First-principles data

ScMgAu2Al2 (space group P-3m1, #164)
functional: r2SCAN meta-GGA
small-sphere absorption in water over the 400–700 nm range: 17 μm²/μm³
small-sphere absorption in water over the 700–1350 nm range: 7.4 μm²/μm³

Ag3Bi3InSe8 (space group R-3m, #166)
functional: r2SCAN+rVV10
small-sphere absorption in water over the 400–700 nm range: 7.5 μm²/μm³
small-sphere absorption in water over the 700–1350 nm range: 1.9 μm²/μm³

SrIn5 (space group P6/mmm, #191)
functional: r2SCAN meta-GGA
small-sphere absorption in water over the 400–700 nm range: 8.7 μm²/μm³
small-sphere absorption in water over the 700–1350 nm range: 2.1 μm²/μm³

CaYAgSn (space group F-43m, #216)
functional: r2SCAN meta-GGA
small-sphere absorption in water over the 400–700 nm range: 16 μm²/μm³
small-sphere absorption in water over the 700–1350 nm range: 6.8 μm²/μm³